Computed values

Q: What does PBE give for Mo₄InS₈ (molybdenum indium sulfide) [F-43m]?
A: The total spin moment is 0.59 μB per formula unit.

Task: estimate the r2SCAN result for Ag3HgVO4 [P1].
Answer: total spin moment 0.00 μB per formula unit

Q: What does HSEsol give for Mg8AlTe6Se3 [P1]?
A: The total spin moment is 0.00 μB per formula unit.

Q: What does r2SCAN+SOC give for TiCr₂NbO₈ (titanium chromium niobium oxide) [C222] (remark: another spin order may be lower)?
A: The total spin moment is 5.00 μB per formula unit.

Task: estimate the r2SCAN+rVV10 result for Li₂LaVN₃ (lithium lanthanum vanadium nitride) [C2/m].
Answer: total spin moment 0.00 μB per formula unit

Task: estimate the r2SCAN+rVV10 result for Co₂₄TaSe₅₀ (cobalt tantalum selenide) [C2/m].
Answer: total spin moment 0.00 μB per formula unit

Task: estimate the r2SCAN result for LiIr₂Ga₂Sn intermetallic [P6₃/mmc].
Answer: total spin moment 0.00 μB per formula unit

Task: estimate the r2SCAN result for YFe2B2 [I4/mmm] (remark: the magnetic order is undecided).
Answer: total spin moment 2.94 μB per formula unit

Task: estimate the revTPSS result for Fe₃CoB₂ (iron cobalt boride) [Cmmm].
Answer: total spin moment 6.86 μB per formula unit

Q: What does r2SCAN give for Ra₂Zr₆N₉ (radium zirconium nitride) [P-1]?
A: The total spin moment is 0.00 μB per formula unit.

Q: What does r2SCAN give for La₂FeZnO₆ (lanthanum iron zinc oxide) [R-3] (remark: other calculations of this phase find no net moment)?
A: The total spin moment is 4.0 μB per formula unit.

Q: What does r2SCAN+rVV10 give for HfZrRuCo intermetallic [F-43m] (remark: another spin order may be lower)?
A: The total spin moment is 1.07 μB per formula unit.

Task: estimate the LAK result for Ce₂AsCl₂I [P4mm] (remark: another spin order may be lower).
Answer: total spin moment 2.00 μB per formula unit

Task: estimate the vdW-DF3-opt2 result for Zr₄PSCl₄ [P-3m1].
Answer: total spin moment 0.00 μB per formula unit

Q: What does r2SCAN give for Gd₄Si₃ (gadolinium silicide) [I-43d] (remark: the magnetic order is undecided)?
A: The total spin moment is 0.00 μB per formula unit.

Task: estimate the HSE06+D3 result for AgIn₃As₂S₂ [P-4m2].
Answer: total spin moment 0.00 μB per formula unit